First-principles data

Crystal, Space group, Method, Result
CaMgMn₂O₄, #65, r²SCAN, conventional cell volume 176.6 Å³; number of atoms in the cell 16; volume per atom 11.04 Å³
Mo₃Ag, #221, r²SCAN, conventional cell volume (4 atoms) 62.81 Å³
Lu₅In₃, #193, r²SCAN, conventional cell volume 432.8 Å³; number of formula units Z 2; volume per atom 27.05 Å³
KNaO, #15, GGA-PBE, conventional cell volume 475.4 Å³; number of atoms in the cell 24